Simulation summary

| crystal | symmetry | system | theory | remark | result |
|---|---|---|---|---|---|
| 3R-MoS2 | R3m | - | vdW-DF-cx | - | theoretical band-gap energy 0.84 eV |
| W3Se4S2 | P-6m2 | Re_W, 2h site at (1/3, 2/3, 0.32), under growth conditions most favorable to the defect | r2SCAN+rVV10 with HSE06 band edges | The perfect crystal gains by a distortion that a defect or a carrier set off in another calculation, so it is probably unstable at 0 K, and these numbers are for the undistorted form | defect formation energy at the valence band maximum (q = +1) -0.19 eV; defect formation energy at the valence band maximum (q = 0) 0.82 eV |
| Ba2Cu3O6 | Fmmm | - | r²SCAN | - | Fermi-level density of states 0.57 per eV per atom |
| SnP2Se3S3 | R3 | - | r2SCAN and r2SCAN+rVV10 | signs depend on the cell's orientation | electronic contribution to the Pockels coefficient r33 4.31 pm/V; electronic contribution to the Pockels coefficient r22 -3.24 pm/V; electronic contribution to the Pockels coefficient r11 -2.13 pm/V; electronic contribution to the Pockels coefficient r13 -0.21 pm/V; electronic contribution to the Pockels coefficient r51 -0.35 pm/V; electronic contribution to the Pockels coefficient r41 0.00 pm/V |
| Na4HgO3 | C2/c | (13-1) facet | the study of adsorption in HSE06+D4 (starting from r2SCAN's structures) | at this coverage | ΔE_ads of H (HSE06-D4) -0.77 eV |
| Sr3NiBi2O9 | P-3m1 | - | HSE06 | - | ΔEf -1.65 eV per atom |
| Mg3HfPd4 | I4/mmm | - | r²SCAN | - | ΔEf -0.71 eV per atom |
| BiInTe2 | R-3m | (0001) facet | the study of adsorption in HSE06+D4 (starting from r2SCAN+rVV10's structures) | at this coverage | ΔE_ads of H (HSE06-D4) 0.89 eV |
| Cd3Hg2S5 | Imm2 | - | r²SCAN | - | V/N 25.7 A^3/atom |
| melt-quenched amorphous Ge-Te-O (cation ratio Ge:Te = 46:54) | - | - | r²SCAN | a learned potential made the glass | low-frequency dielectric constant 12.828 |
| CoMn3O8 | R-3m | - | r2SCAN+U | - | electron DOS mass mde 2.2 mₑ; effective density of states at the conduction band edge at 300 K 8.3e+19 cm^-3; energy of the next same-spin conduction band above the lowest conduction band 0.84 eV; energy distance to the bottom of the conduction band of opposite spin 0.26 eV; valence-band hole effective mass 6.3 mₑ; m*_DOS,h 14 mₑ |
| Y7Ni2TeSe | Imm2 | uniaxial [001] strain of -1% | PBEsol | doubtful: the average over energy may be far from the value at the Fermi level itself, and can even change the other way | electronic density of states near the Fermi level (within about 0.4 eV) 0.923 states/eV per atom |